DFT results

Task: estimate the r2SCAN result for enargite-type Cu$_{3}$PS$_{4}$.
Answer: Cu a-axis RMS displacement at 298 K 0.120 Å, b-axis RMS displacement of Cu at 298 K 0.116 Å, root mean square atomic displacement (Cu, ∥ c, 298 K) 0.107 Å, P a-axis RMS displacement at 298 K 0.079 Å, b-axis RMS displacement of P at 298 K 0.078 Å and root mean square atomic displacement (P, ∥ c, 298 K) 0.075 Å

Q: What does r2SCAN+rVV10 give for Sr2ZnBiAs (space group Cmc21)?
A: The Sr a-axis RMS displacement at 298 K is 0.108 Å, the b-axis RMS displacement of Sr at 298 K is 0.107 Å, the root mean square atomic displacement (Sr, ∥ c, 298 K) is 0.121 Å, the Zn a-axis RMS displacement at 298 K is 0.104 Å, the b-axis RMS displacement of Zn at 298 K is 0.142 Å and the root mean square atomic displacement (Zn, ∥ c, 298 K) is 0.125 Å.

Task: estimate the r2SCAN+U result for tetragonal NiTa$_{2}$O$_{6}$ (space group No. 136).
Answer: root mean square atomic displacement (Ni, ∥ c, 298 K) 0.061 Å, 298 K rms displacement ⟨u_⊥c²⟩^(1/2) of nickel atoms 0.069 Å, root mean square atomic displacement (Ta, ∥ c, 298 K) 0.065 Å, 298 K rms displacement ⟨u_⊥c²⟩^(1/2) of tantalum atoms 0.083 Å, root mean square atomic displacement (O, ∥ c, 298 K) 0.069 Å and 298 K rms displacement ⟨u_⊥c²⟩^(1/2) of oxygen atoms 0.076 Å

Task: estimate the r2SCAN result for stannite Cu$_{2}$MnSnSe$_{4}$ (space group No. 121).
Answer: root mean square atomic displacement (Se, ∥ c, 298 K) 0.107 Å and 298 K rms displacement ⟨u_⊥c²⟩^(1/2) of selenium atoms 0.110 Å

Q: What does r2SCAN give for Co6Al5Si (space group Cmmm)?
A: The Co a-axis RMS displacement at 298 K is 0.059 Å, the b-axis RMS displacement of Co at 298 K is 0.059 Å, the root mean square atomic displacement (Co, ∥ c, 298 K) is 0.057 Å, the Al a-axis RMS displacement at 298 K is 0.062 Å, the b-axis RMS displacement of Al at 298 K is 0.062 Å and the root mean square atomic displacement (Al, ∥ c, 298 K) is 0.060 Å.

Task: estimate the r2SCAN+U result for monoclinic CuMn(PO$_{4}$)$_{2}$ (space group No. 11).
Answer: P a-axis RMS displacement at 298 K 0.091 Å, b-axis RMS displacement of P at 298 K 0.068 Å, root mean square atomic displacement (P, ∥ c, 298 K) 0.073 Å, O a-axis RMS displacement at 298 K 0.106 Å, b-axis RMS displacement of O at 298 K 0.101 Å and root mean square atomic displacement (O, ∥ c, 298 K) 0.102 Å

Task: estimate the r2SCAN result for monoclinic YBiO$_{3}$ (space group No. 15).
Answer: Y a-axis RMS displacement at 298 K 0.077 Å, b-axis RMS displacement of Y at 298 K 0.084 Å, root mean square atomic displacement (Y, ∥ c, 298 K) 0.074 Å, Bi a-axis RMS displacement at 298 K 0.095 Å, b-axis RMS displacement of Bi at 298 K 0.086 Å and root mean square atomic displacement (Bi, ∥ c, 298 K) 0.093 Å

Q: What does r2SCAN+rVV10 give for triclinic Pd$_{2}$CrO$_{6}$ (space group No. 2)?
A: The O a-axis RMS displacement at 298 K is 0.076 Å, the b-axis RMS displacement of O at 298 K is 0.092 Å and the root mean square atomic displacement (O, ∥ c, 298 K) is 0.088 Å.